First-principles data

1. amorphous As33Sb26Se41: r2SCAN with HSE06's shift (remark: a learned potential made the glass) n (λ = 1550 nm) 3.670